Q: What does GGA-PBE give for YNi<sub>2</sub>Al<sub>5</sub> [Immm]?
A: The ρ is 4.31 g cm⁻³, the E<sub>hull</sub> (compound itself excluded from the hull) is 11 meV atom⁻¹, the cohesive energy of the solid is 4.44 eV per atom and the electronic density of states at the Fermi level N(E<sub>F</sub>) is 0.31 per eV per atom.

Task: estimate the r²SCAN+U result for O1-CoO2 [P-3m1].
Answer: E<sub>form</sub> -0.83 eV per atom

Task: estimate the r²SCAN+rVV10 result for KInBr<sub>4</sub> [Pnna].
Answer: calculated E<sub>P</sub> at the smallest direct gap 2.23 eV

Q: What does HSE06 hybrid DFT give for Cs<sub>2</sub>PbCl<sub>6</sub> [Fm-3m]?
A: The calculated min. direct gap is 2.544 eV.

Task: estimate the DFT-LDA result for a free-standing 2D crystal of WS<sub>2</sub> [P6<sub>3</sub>/mmc] (1L).
Answer: cleavage energy E<sub>cl</sub> 0.20 J/m2

Q: What does r2SCAN meta-GGA give for SrLuRuH<sub>5</sub> [Imm2]?
A: The calculated band gap E<sub>g</sub> is 0.63 eV.

Task: estimate the r2SCAN meta-GGA result for Nb<sub>3</sub>CAs [Pnma].
Answer: ρ 8.16 g cm⁻³, E<sub>hull</sub> (compound itself excluded from the hull) 22 meV atom⁻¹, cohesive energy of the solid 6.61 eV per atom and electronic density of states at the Fermi level N(E<sub>F</sub>) 0.58 per eV per atom

Q: What does r2SCAN meta-GGA give for YSeF [P4/nmm]?
A: The ρ is 5.84 g cm⁻³, the E<sub>hull</sub> (compound itself excluded from the hull) is 26 meV atom⁻¹ and the cohesive energy of the solid is 5.70 eV per atom.